[r²SCAN] ScPd5 (Cmmm, no. 65): elastic constant (C11) = 213 GPa, elastic constant (C12) = 141 GPa, elastic constant (C13) = 144 GPa, elastic constant (C22) = 214 GPa, elastic constant (C23) = 147 GPa, elastic constant (C33) = 209 GPa
[PBEsol+SOC] UCo5Si3 (P4/mmm, no. 123), +1.5% (001) biaxial strain: density of states within about 0.2 eV of the Fermi level = 1.503 states/eV per atom, largest spin moment on one atom = 1.165 μB, largest orbital moment on one atom, in size = 2.063 μB
[r²SCAN] Cu2TaAl (P3m1, no. 156): energy of formation = -0.13 eV/atom
[r2SCAN+rVV10 with HSE06 band edges] Sb2S6O21 (P-1, no. 2), Te_Sb, Wyckoff 2i, x = 0.24, y = 0.08, z = 0.74, growth conditions giving the defect its lowest formation energy: formation energy with Fermi level at valence band top (charge +1) = -1.90 eV, formation energy with Fermi level at valence band top (charge 0) = 1.24 eV, formation energy with Fermi level at valence band top (charge -1) = 4.47 eV
[r²SCAN] rock-salt YAs, isolated Mo solute atom (remark: it replaces Y): heat of solution at saturation = 1.56 eV, change of volume = -14.2 Å³ per solute atom, solute moment = 2.1 μB
[r²SCAN] MgBePbGeAs4 (C2, no. 5): energy of formation = -0.21 eV/atom
[r²SCAN] Nb3W5 (Im-3m) (remark: metallic, and in good metals electrons carry most of the heat): electronic thermal conductivity by Wiedemann Franz at 300 K = 190 W/(m K), bulk over shear modulus = 2.59, longitudinal sound speed = 5.18 km/s, transverse sound speed = 2.61 km/s, mean sound speed = 2.93 km/s, Debye temperature = 343 K, minimum lattice thermal conductivity = 0.89 W/(m K)
[r2SCAN + SOC] LaSCl (P4/nmm, no. 129): r2SCAN gap with the coupling = 3.19 eV
[r²SCAN] AgZn3 (Cmcm, no. 63): nearest neighbours (Ag–Zn) = 2.70 Å, nearest neighbours (Zn–Zn) = 2.70 Å
[r²SCAN] InB3N4 (Cm, no. 8): theoretical smallest direct gap = 0.945 eV
[HSE] zinc-blende GaP (F-43m), Mg on Ga's site next to Te on P's site: binding energy (positive if they attract) (Fermi level at the valence band's top) = 0.49 eV, binding energy (positive if they attract) (Fermi level at mid-gap) = 0.49 eV, binding energy (positive if they attract) (Fermi level at the conduction band's bottom) = 0.49 eV, binding energy (positive if they attract) (between neutral defects) = 2.73 eV
[r²SCAN] PdF3 (Pnma, no. 62): mean Bader basin volume (Pd) = 12.1 Å³, mean Bader basin volume (F) = 13.6 Å³
[r2SCAN+rVV10] C12H8Ag3N3O7 (P-1, no. 2): gap slope with pressure = -61.6 meV/GPa, theoretical gap slope with log volume = 1.14 eV, theoretical least direct gap slope with log volume = 0.88 eV, hydrostatic bulk modulus = 18.4 GPa
[r²SCAN] Zr5TaN6 (C2/m, no. 12): states at the Fermi level = 0.35 per eV per atom
[r²SCAN] BaPt2SnSb (P4/nmm, no. 129): density = 10.6 g/cm³
[r2SCAN+rVV10] BeB12N2 (C2/c, no. 15): volume = 7.1 Å³/atom
[r²SCAN] ScNi5 (F-43m, no. 216), +1.6% (111) biaxial strain: lowest optical phonon at the zone centre (negative if imaginary) = 99.55 cm⁻¹
[a dielectric-dependent hybrid + SOC] β-Al1.5In0.25Ga0.25O3/β-Ga0.75Al1.25O3 interface on β-Ga0.75Al1.25O3(001) (remark: this method failed a lab check: barrier for holes): hole barrier from the first layer into the second = -0.018 eV
[DFT-LDA] ScCuOS (R-3m, no. 166), (11-20) surface, thickness t = 7.2 Å: surface ionization energy = 5.18 eV
[r2SCAN+rVV10 with HSE06 band edges] Ruddlesden-Popper Rb2CdCl4, Ag_Cd: emission width at 300 K (electron capture at charge 0) = 0.53 eV
[r²SCAN] BaPtGa2 (R-3m, no. 166), Sr_Ba, 1 in every 8 substituted: lattice constant a = 4.297 Å, lattice constant c = 17.97 Å, mean distance from the doped site to its 20 nearest neighbours = 3.824 Å, change in volume per atom = -0.852 %
[r2SCAN+rVV10] CdCON2H4Cl2 (P-1): elastic constant (C24) = -5.1 GPa, elastic constant (C25) = -4.9 GPa, elastic constant (C26) = -3.5 GPa, elastic constant (C34) = -9.6 GPa, elastic constant (C35) = -8.6 GPa, elastic constant (C36) = 4.6 GPa
[EAM (force field)] TiMoCu (P4/nmm), +1.5% biaxial strain in the (100) plane: volume = 15.4 Å³/atom
[r²SCAN] K2LiZn3F12 (R-3m, no. 166): nearest neighbours (Zn–F) = 1.85 Å, nearest neighbours (Li–F) = 1.98 Å, nearest neighbours (K–F) = 2.86 Å